We ran vdW-DF-cx on half-Heusler MgPtSb (+1% biaxial strain parallel to (110)) and found that its min. optical phonon freq. at Γ (imag. as negative) is 130.7 cm⁻¹.
We ran HSE06 on Mg6SeTe5 (R3) ((10-10) biaxial strain, ε∥ = +3%, ε⊥ = 0) and found that its min. optical phonon freq. at Γ (imag. as negative) is 47.03 cm⁻¹.
We ran AM05 on the nickel aluminum germanide NiAlGe (F-43m) (P = 16 GPa) and found that its min. optical phonon freq. at Γ (imag. as negative) is 258.5 cm⁻¹.
We ran rVV10 on TiW3S6Te2 (P3m1) and found that its min. optical phonon freq. at Γ (imag. as negative) is 13.86 cm⁻¹.
When GeCu2O4 (C2/c) (uniaxial strain ε = -1.2% along [100]) is calculated with MACE-MPA-0+D3(BJ) (machine-learned potential), the min. optical phonon freq. at Γ (imag. as negative) is 95.86 cm⁻¹.
When Co4Mn3Fe intermetallic (Im-3m) is calculated with HSE06, the min. optical phonon freq. at Γ (imag. as negative) is -58.64 cm⁻¹.
We ran PBEsol on CdTiTeO6 (P312) and found that its min. optical phonon freq. at Γ (imag. as negative) is 79.04 cm⁻¹, its mean electronic dielectric constant ε∞ is 5.001, its zero-frequency electronic refractive index (directional average) is 2.236 and its Δn (ne − no) is -0.331.
We ran PET-OMat-S (machine-learned potential) on Ir4SiGe (Pmn21) and found that its min. optical phonon freq. at Γ (imag. as negative) is 80.44 cm⁻¹.